According to MACE-MPA-0 (machine-learned potential), tetragonal HfVW (P4/nmm) has a compression modulus of 161 GPa.
At the r²SCAN+rVV10 level, Y6ScTe8 (Fm-3m) shows a volume-specific absorption cross-section σ_abs/V of a small sphere in H₂O (400–700 nm) of 11 μm²/μm³ and a volume-specific absorption cross-section σ_abs/V of a small sphere in H₂O (700–1350 nm) of 25 μm²/μm³.
According to DFT (r2SCAN), tetragonal AlTiNbO6 (I4) has an average surface energy of the equilibrium crystal shape of 0.60 J/m^2, a Wulff area ratio A_{hkl}/A_total for the dominant form of 72 %, a flatness of the equilibrium crystal shape of 1 and a nanoparticle formation energy (size 5 nm) of -2.988 eV/atom.
According to DFT (r2SCAN), CoAl in contact with ZnO(0001) has a specific interfacial energy of -1.81 J/m^2.
According to DFT (r2SCAN), triclinic In5GaAs3PSb2 (P1) (+2.4% biaxial strain in the (010) plane) has a lowest q = 0 optical phonon frequency ν_opt (minus sign if imaginary) of 44.12 1/cm.
At the DFT (r2SCAN) level, Sr3Pd2Ga9 (Immm) shows a C44 of 47.5 GPa, a C55 of 48.9 GPa and a C66 of 44.8 GPa.
According to r²SCAN+rVV10, HfPdSn(100) [F-43m] on BaCeO3(010) [Pnma] has a work of separation of 1.66 J/m^2, a shortest nearest-neighbor distance across the interface of 1.96 Å and an interface dipole potential step ΔV of 2.09 eV.
At the DFT (r2SCAN) level, Nb4SiC2 (Cmcm) shows a shortest Nb–C bond length of 2.15 Å and a shortest Nb–Si bond length of 2.52 Å.
At the DFT (LDA) level, orthorhombic TiNiAl2 (Cmcm) shows a cell volume per atom of 13.8 A^3/atom.
According to r²SCAN+rVV10 with HSE06 band edges, a Bi-site vacancy (V_Bi) in orthorhombic Bi3B5O12 (Pnma) (site 4c at 0.04 0.25 0.19, in the growth that favours it most) has a defect formation energy ΔHD,q (q = +1, EF = EV) of 4.33 eV, a defect formation energy ΔHD,q (q = 0, EF = EV) of 5.28 eV, a defect formation energy ΔHD,q (q = -2, EF = EV) of 7.29 eV and a defect formation energy ΔHD,q (q = -3, EF = EV) of 8.57 eV.
According to DFT (r2SCAN), Mg2ScPaS6 (R3) has a ⟨q_Bader⟩(Mg) of 1.71 e, a ⟨q_Bader⟩(Sc) of 1.91 e, a ⟨q_Bader⟩(Pa) of 2.39 e and a ⟨q_Bader⟩(S) of -1.29 e.
At the WC level, Al4PAs2Sb (P-4m2) shows an enthalpy of formation of -0.40 eV/atom.